First-principles data

ZnGa2S2TeSe in P1 by SevenNet-l3i5 (machine-learned potential) -> unit cell volume 176.3 Å³, number of atoms in the cell 7, volume per atom 25.19 Å³